Computed values

CaIn2P2 in P63/mmc / HSE06 with spin–orbit coupling / undoped carriers of each sign (600 K): 5.1e+14 per cm³ / undoped carriers of each sign (900 K): 4.1e+16 per cm³
YSb3S6 in P21/m / r²SCAN with spin–orbit coupling (remark: The undoped crystal's own electrons and holes change the coefficient by 10 μV/K or more up to 10¹⁸ per cm³ at 900 K, and the second set's often at heavier doping and lower temperature too. Those values hang on the gap, and on giving electrons and holes the same relaxation time. r2SCAN usually makes a gap too narrow. HSE06 gives these bands a gap of 1.49 eV) / undoped carriers of each sign (600 K): 3.2e+15 per cm³ / undoped carriers of each sign (900 K): 1.7e+17 per cm³
Y3Ag3TiS8 in R-3m / r²SCAN with spin–orbit coupling (remark: The undoped crystal's own electrons and holes change the coefficient by 10 μV/K or more up to 10¹⁹ per cm³ at 900 K, and the second set's often at heavier doping and lower temperature too. Those values hang on the gap, and on giving electrons and holes the same relaxation time. r2SCAN usually makes a gap too narrow. HSE06 gives these bands a gap of 1.70 eV) / undoped carriers of each sign (600 K): 9.8e+16 per cm³ / undoped carriers of each sign (900 K): 3.3e+18 per cm³
TiGeO4 in P21/c / r²SCAN with spin–orbit coupling / undoped carriers of each sign (900 K): 1.1e+15 per cm³
Zn2TeSe in P-4m2 / r²SCAN with spin–orbit coupling / undoped carriers of each sign (900 K): 5.7e+15 per cm³
Bi3AsS6 in P21/m / r²SCAN with spin–orbit coupling (remark: The undoped crystal's own electrons and holes change the coefficient by 10 μV/K or more up to 10¹⁸ per cm³ at 600 K and up to 10²⁰ at 900 K, and the second set's often at heavier doping and lower temperature too. Those values, of which some even have their sign reversed, hang on the gap, and on giving electrons and holes the same relaxation time. r2SCAN usually makes a gap too narrow. HSE06 gives these bands a gap of 0.95 eV) / undoped carriers of each sign (600 K): 3.8e+17 per cm³ / undoped carriers of each sign (900 K): 5e+18 per cm³
K2AuP in Cmcm / r²SCAN with spin–orbit coupling (remark: The undoped crystal's own electrons and holes change the coefficient by 10 μV/K or more up to 10¹⁹ per cm³ at 900 K, and the second set's often at heavier doping and lower temperature too. Those values hang on the gap, and on giving electrons and holes the same relaxation time. r2SCAN usually makes a gap too narrow. HSE06 gives these bands a gap of 1.41 eV) / undoped carriers of each sign (600 K): 4.6e+15 per cm³ / undoped carriers of each sign (900 K): 2.6e+17 per cm³
BiInO4 in P2/c / r²SCAN with spin–orbit coupling (remark: The undoped crystal's own electrons and holes change the coefficient by 10 μV/K or more up to 10¹⁹ per cm³ at 300 K, up to 10²⁰ at 600 K and up to 10²¹ at 900 K, and the second set's often at heavier doping and lower temperature too. Those values, of which some even have their sign reversed, hang on the gap, and on giving electrons and holes the same relaxation time. r2SCAN usually makes a gap too narrow. HSE06 gives these bands a gap of 1.16 eV) / undoped carriers of each sign (300 K): 1.9e+17 per cm³ / undoped carriers of each sign (600 K): 6.1e+18 per cm³ / undoped carriers of each sign (900 K): 2.3e+19 per cm³
SrPdPt2O6 in Cmmm / HSE06 with spin–orbit coupling / undoped carriers of each sign (900 K): 1.3e+16 per cm³
ZnInGaTe2Se2 in C2 / HSE06 with spin–orbit coupling / undoped carriers of each sign (900 K): 1.3e+15 per cm³
Ba2InAsS5 in Cmc21 / r²SCAN with spin–orbit coupling / undoped carriers of each sign (900 K): 1.9e+16 per cm³
BiMgO3 in Pnma / HSE06 with spin–orbit coupling / undoped carriers of each sign (300 K): 2.3e+20 per cm³ / undoped carriers of each sign (600 K): 4.4e+20 per cm³ / undoped carriers of each sign (900 K): 7.1e+20 per cm³